Within the Bethe-Salpeter equation (on r²SCAN's bands), rhombohedral sodium thallium silver fluoride Na$_{2}$TlAgF$_{6}$ [R3, rhombohedral] is found to have an E$_{b}$^BSE (lowest singlet exciton) of 1.478 eV, a first bright exciton energy above S$_{1}$ of 654 meV, a total oscillator strength of the lowest bright exciton of 0.12 per nm³, a f$_{osc}$ (first bright exciton, optimal polarization) of 0.2 per nm³ and an exciton singlet–triplet splitting of 246.6 meV.
orthorhombic mercury chromium oxide HgCrO$_{4}$ [Pmn2$_{1}$, orthorhombic] was studied in the Bethe-Salpeter equation (on r²SCAN's bands), where its E$_{b}$^BSE (lowest singlet exciton) equals 1.133 eV, its first bright exciton energy above S$_{1}$ equals 163 meV, its energy of the first non-dark singlet exciton relative to the lowest singlet equals 163 meV, its total oscillator strength of the lowest bright exciton equals 0.40 per nm³, its f$_{osc}$ (first bright exciton, optimal polarization) equals 1.2 per nm³ and its exciton singlet–triplet splitting equals 282.4 meV.
Within the Bethe-Salpeter equation (on r²SCAN's bands), rhombohedral cobalt scandium oxide CoSc$_{3}$O$_{6}$ [R3, rhombohedral] is found to have an E$_{b}$^BSE (lowest singlet exciton) of 1.935 eV and an exciton singlet–triplet splitting of 669.1 meV.
cubic potassium nickel fluoride K$_{2}$NiF$_{6}$ [Fm$\bar{3}$m, cubic] was studied in the Bethe-Salpeter equation (on r²SCAN's bands), where its E$_{b}$^BSE (lowest singlet exciton) equals 4.497 eV, its first bright exciton energy above S$_{1}$ equals 2694 meV, its total oscillator strength of the lowest bright exciton equals 0.95 per nm³ and its exciton singlet–triplet splitting equals 639.3 meV.
NaP2N3F2 [Cm] was studied in the Bethe-Salpeter equation (on r²SCAN's bands), where its E$_{b}$^BSE (lowest singlet exciton) equals 1.357 eV, its first bright exciton energy above S$_{1}$ equals 303 meV and its exciton singlet–triplet splitting equals 170.1 meV.
Within the Bethe-Salpeter equation (on r²SCAN's bands), monoclinic ClOSb [C2/m, monoclinic] is found to have an E$_{b}$^BSE (lowest singlet exciton) of 0.342 eV, a first bright exciton energy above S$_{1}$ of 0.000 meV, an energy of the first non-dark singlet exciton relative to the lowest singlet of 0.000 meV and a f$_{osc}$ (first bright exciton, optimal polarization) of 3.2 per nm³.
Within the Bethe-Salpeter equation (on r²SCAN's bands), NaScAs2O7 [C2] (gap: G0W0) is found to have an E$_{b}$^BSE (lowest singlet exciton) of 1.076 eV, a first bright exciton energy above S$_{1}$ of 0.000 meV, an energy of the first non-dark singlet exciton relative to the lowest singlet of 0.000 meV, a total oscillator strength of the lowest bright exciton of 0.28 per nm³, a f$_{osc}$ (first bright exciton, optimal polarization) of 0.8 per nm³ and an exciton singlet–triplet splitting of 325.3 meV.
triclinic mercury hafnium chloride Hg$_{2}$HfCl$_{6}$ [P$\bar{1}$, triclinic] was studied in the Bethe-Salpeter equation (on r²SCAN's bands), where its E$_{b}$^BSE (lowest singlet exciton) equals 0.382 eV, its first bright exciton energy above S$_{1}$ equals 0.000 meV, its total oscillator strength of the lowest bright exciton equals 1.36 per nm³, its f$_{osc}$ (first bright exciton, optimal polarization) equals 4.1 per nm³ and its exciton singlet–triplet splitting equals 543.2 meV.